{"formula": "CdCu2GeTeSe3", "sg": "#8", "case": "point defect In_Cd, under the most favorable growth conditions for the defect", "xc": "r2SCAN+rVV10 with HSE06 band edges", "remark": "further charges may be stable", "formation energy in the +1 charge state with the Fermi level at the valence band maximum [eV]": -0.08, "formation energy in the 0 charge state with the Fermi level at the valence band maximum [eV]": 0.71}
{"formula": "Ca5B3O9F", "sg": "#8", "case": "point defect N_O, 4b site (0.43, 0.23, 0.24), under growth conditions most favorable to the defect", "xc": "r2SCAN with HSE06 band edges", "formation energy in the +2 charge state with the Fermi level at the valence band maximum [eV]": 1.77, "formation energy in the +1 charge state with the Fermi level at the valence band maximum [eV]": 1.33, "formation energy in the 0 charge state with the Fermi level at the valence band maximum [eV]": 2.15, "formation energy in the -1 charge state with the Fermi level at the valence band maximum [eV]": 4.84}
{"formula": "Zr2Pt2GaBi", "sg": "I-42d", "case": "N on Bi's site, in the growth that favours it most", "xc": "r2SCAN with HSE06 band edges", "formation energy in the 0 charge state with the Fermi level at the valence band maximum [eV]": 6.13, "formation energy in the -1 charge state with the Fermi level at the valence band maximum [eV]": 6.33, "formation energy in the -2 charge state with the Fermi level at the valence band maximum [eV]": 6.83, "formation energy in the -3 charge state with the Fermi level at the valence band maximum [eV]": 7.78, "formation energy in the -4 charge state with the Fermi level at the valence band maximum [eV]": 8.97}
{"formula": "Ba3Bi2P4O16", "sg": "#15", "case": "point defect K_Ba, at (0.22, 0.06, 0.77), Wyckoff 8f, defect E_form minimized over allowed chemical potentials", "xc": "r2SCAN with HSE06 band edges", "remark": "further charges may be stable", "formation energy in the 0 charge state with the Fermi level at the valence band maximum [eV]": 1.35, "formation energy in the -1 charge state with the Fermi level at the valence band maximum [eV]": 2.88}
{"formula": "NaCsTe", "sg": "#129", "case": "point defect Tm_Na, under the most favorable growth conditions for the defect", "xc": "r2SCAN+rVV10 with HSE06 band edges", "remark": "further charges may be stable", "formation energy in the +2 charge state with the Fermi level at the valence band maximum [eV]": -3.11, "formation energy in the +1 charge state with the Fermi level at the valence band maximum [eV]": -1.19}
{"formula": "ScCuSb2S5", "sg": "#36", "case": "point defect Cu_Sc, under the most favorable growth conditions for the defect", "xc": "r2SCAN+rVV10 with HSE06 band edges", "formation energy in the -2 charge state with the Fermi level at the valence band maximum [eV]": 2.59, "formation energy in the -3 charge state with the Fermi level at the valence band maximum [eV]": 4.59, "formation energy in the -4 charge state with the Fermi level at the valence band maximum [eV]": 5.83}
{"formula": "orthorhombic barium orthosilicate", "sg": "#62", "case": "point defect P_Si, under the most favorable growth conditions for the defect", "xc": "r2SCAN with HSE06 band edges", "remark": "further charges may be stable", "formation energy in the +1 charge state with the Fermi level at the valence band maximum [eV]": -4.15, "formation energy in the -1 charge state with the Fermi level at the valence band maximum [eV]": 6.50}
{"formula": "Ag2BeSiS4", "sg": "I-4", "case": "S on Si's site, in the growth that favours it most", "xc": "r2SCAN with HSE06 band edges", "formation energy in the +2 charge state with the Fermi level at the valence band maximum [eV]": 1.38, "formation energy in the +1 charge state with the Fermi level at the valence band maximum [eV]": 1.62, "formation energy in the 0 charge state with the Fermi level at the valence band maximum [eV]": 2.59, "formation energy in the -1 charge state with the Fermi level at the valence band maximum [eV]": 4.12, "formation energy in the -2 charge state with the Fermi level at the valence band maximum [eV]": 6.01, "formation energy in the -3 charge state with the Fermi level at the valence band maximum [eV]": 8.96}
{"formula": "Sc2SeS2", "sg": "#71", "case": "point defect V_Se, under the most favorable growth conditions for the defect", "xc": "r2SCAN with HSE06 band edges", "remark": "further charges may be stable", "formation energy in the +2 charge state with the Fermi level at the valence band maximum [eV]": -0.87, "formation energy in the +1 charge state with the Fermi level at the valence band maximum [eV]": 1.03}
{"formula": "BeNa2SiO4", "sg": "#14", "case": "point defect Al_Si, under the most favorable growth conditions for the defect", "xc": "r2SCAN with HSE06 band edges", "remark": "further charges may be stable", "formation energy in the 0 charge state with the Fermi level at the valence band maximum [eV]": 1.89, "formation energy in the -1 charge state with the Fermi level at the valence band maximum [eV]": 3.47}
{"formula": "rock salt barium selenide", "sg": "#225", "case": "point defect As_Se, under the most favorable growth conditions for the defect", "xc": "r2SCAN+rVV10 with HSE06 band edges", "formation energy in the +3 charge state with the Fermi level at the valence band maximum [eV]": -0.06, "formation energy in the +2 charge state with the Fermi level at the valence band maximum [eV]": 0.88, "formation energy in the +1 charge state with the Fermi level at the valence band maximum [eV]": 0.43, "formation energy in the 0 charge state with the Fermi level at the valence band maximum [eV]": 0.97, "formation energy in the -1 charge state with the Fermi level at the valence band maximum [eV]": 2.35}
{"formula": "ZnSnP14", "sg": "Pnma", "case": "P vacancy, site 8d at 0.14 0.05 0.12, in the growth that favours it most", "xc": "r2SCAN with HSE06 band edges", "remark": "further charges may be stable", "formation energy in the +1 charge state with the Fermi level at the valence band maximum [eV]": 0.80, "formation energy in the 0 charge state with the Fermi level at the valence band maximum [eV]": 2.18, "formation energy in the -1 charge state with the Fermi level at the valence band maximum [eV]": 2.82}
{"formula": "calcium orthostannate", "sg": "#74", "case": "point defect O_i, under the most favorable growth conditions for the defect", "xc": "r2SCAN with HSE06 band edges", "remark": "further charges may be stable", "formation energy in the 0 charge state with the Fermi level at the valence band maximum [eV]": 1.40, "formation energy in the -1 charge state with the Fermi level at the valence band maximum [eV]": 4.68, "formation energy in the -2 charge state with the Fermi level at the valence band maximum [eV]": 6.95}
{"formula": "Tb2SiCl2", "sg": "#164", "case": "point defect Cl_Si, under the most favorable growth conditions for the defect", "xc": "r2SCAN+rVV10 with HSE06 band edges", "remark": "further charges may be stable; Its formation energy is below zero at every Fermi level, so either the crystal takes up this defect in bulk, or a competing phase that would limit it isn't listed", "formation energy in the +3 charge state with the Fermi level at the valence band maximum [eV]": -0.90, "formation energy in the +2 charge state with the Fermi level at the valence band maximum [eV]": -0.79, "formation energy in the +1 charge state with the Fermi level at the valence band maximum [eV]": -0.63, "formation energy in the 0 charge state with the Fermi level at the valence band maximum [eV]": -0.45}
{"formula": "TaI2Cl3", "sg": "#2", "case": "point defect I_Cl, Wyckoff position 2i (0.1, 0.78, 0.61), chemical potentials set by the decomposition products", "xc": "r2SCAN+rVV10 with HSE06 band edges", "formation energy in the 0 charge state with the Fermi level at the valence band maximum [eV]": 0.02, "formation energy in the -1 charge state with the Fermi level at the valence band maximum [eV]": 2.48, "formation energy in the -2 charge state with the Fermi level at the valence band maximum [eV]": 5.43}
{"formula": "Sn2MgO5", "sg": "#63", "case": "point defect Sn_i, under the most favorable growth conditions for the defect", "xc": "r2SCAN with HSE06 band edges", "remark": "further charges may be stable", "formation energy in the +3 charge state with the Fermi level at the valence band maximum [eV]": -5.84, "formation energy in the +2 charge state with the Fermi level at the valence band maximum [eV]": -4.22, "formation energy in the 0 charge state with the Fermi level at the valence band maximum [eV]": 2.74}
{"formula": "Ag2TeS3", "sg": "#9", "case": "point defect H_i, under the most favorable growth conditions for the defect", "xc": "r2SCAN with HSE06 band edges", "remark": "further charges may be stable", "formation energy in the +1 charge state with the Fermi level at the valence band maximum [eV]": 0.06, "formation energy in the 0 charge state with the Fermi level at the valence band maximum [eV]": 1.43, "formation energy in the -1 charge state with the Fermi level at the valence band maximum [eV]": 2.77}
{"formula": "SiS2-type beryllium chloride", "case": "point defect S_Cl, under the most favorable growth conditions for the defect", "xc": "r2SCAN+rVV10 with HSE06 band edges", "formation energy in the +1 charge state with the Fermi level at the valence band maximum [eV]": 0.12, "formation energy in the 0 charge state with the Fermi level at the valence band maximum [eV]": 1.49, "formation energy in the -1 charge state with the Fermi level at the valence band maximum [eV]": 5.05}
{"formula": "HgMg2S3", "sg": "#43", "case": "point defect S_Hg, under the most favorable growth conditions for the defect", "xc": "r2SCAN with HSE06 band edges", "remark": "further charges may be stable", "formation energy in the +2 charge state with the Fermi level at the valence band maximum [eV]": 0.52, "formation energy in the +1 charge state with the Fermi level at the valence band maximum [eV]": 0.90, "formation energy in the 0 charge state with the Fermi level at the valence band maximum [eV]": 1.93, "formation energy in the -1 charge state with the Fermi level at the valence band maximum [eV]": 3.95, "formation energy in the -2 charge state with the Fermi level at the valence band maximum [eV]": 5.88}
{"formula": "ZnHgS2", "sg": "#115", "case": "point defect Ni_Zn, under the most favorable growth conditions for the defect", "xc": "r2SCAN with HSE06 band edges", "remark": "further charges may be stable", "formation energy in the +2 charge state with the Fermi level at the valence band maximum [eV]": 0.83, "formation energy in the +1 charge state with the Fermi level at the valence band maximum [eV]": 0.04, "formation energy in the 0 charge state with the Fermi level at the valence band maximum [eV]": 0.37, "formation energy in the -1 charge state with the Fermi level at the valence band maximum [eV]": 2.03, "formation energy in the -2 charge state with the Fermi level at the valence band maximum [eV]": 4.39}
{"formula": "Y6TeO12", "sg": "#148", "case": "point defect C_O, at (0.04, 0.18, 0.89), Wyckoff 18f, defect E_form minimized over allowed chemical potentials", "xc": "r2SCAN with HSE06 band edges", "formation energy in the +4 charge state with the Fermi level at the valence band maximum [eV]": -3.15, "formation energy in the +1 charge state with the Fermi level at the valence band maximum [eV]": 3.50, "formation energy in the 0 charge state with the Fermi level at the valence band maximum [eV]": 6.50}
{"formula": "monoclinic gallium oxide", "case": "point defect Au_Ga, Wyckoff 4i, x = 0.34, y = 0, z = 0.19, growth conditions giving the defect its lowest formation energy", "xc": "r2SCAN with HSE06 band edges", "formation energy in the +2 charge state with the Fermi level at the valence band maximum [eV]": -0.47, "formation energy in the +1 charge state with the Fermi level at the valence band maximum [eV]": 0.98, "formation energy in the 0 charge state with the Fermi level at the valence band maximum [eV]": 3.24, "formation energy in the -1 charge state with the Fermi level at the valence band maximum [eV]": 6.51, "formation energy in the -2 charge state with the Fermi level at the valence band maximum [eV]": 10.05}
{"formula": "MgSiAsP", "sg": "#9", "case": "point defect As_P, under the most favorable growth conditions for the defect", "xc": "r2SCAN with HSE06 band edges", "formation energy in the 0 charge state with the Fermi level at the valence band maximum [eV]": 0.02}
{"formula": "SrZrF6", "sg": "Cmme", "case": "Zr on Sr's site, in the growth that favours it most", "xc": "r2SCAN with HSE06 band edges", "remark": "further charges may be stable", "formation energy in the +2 charge state with the Fermi level at the valence band maximum [eV]": -11.45, "formation energy in the +1 charge state with the Fermi level at the valence band maximum [eV]": -5.23, "formation energy in the 0 charge state with the Fermi level at the valence band maximum [eV]": 1.81}